Computed values

* Pt$_3$Cd$_2$Cu in P$\bar{3}$m1, trigonal: HISS unit cell volume (6 atoms) 95.25 Å³